Computed values

Compound	Symmetry	System	Method	Calculated electronic band gap of the surface [eV]
CaZr(AsO4)2	I-4m2	(332) surface, ending in O over O and 2 O	r2SCAN	3.20
TiVO4 (titanium vanadium oxide)	C2/m	(010) surface, TiVO4 termination above TiVO4	r2SCAN+U	0.99
Mg5Si2O8F2	P21/c	(100) surface, ending in Mg over F	r2SCAN	5.23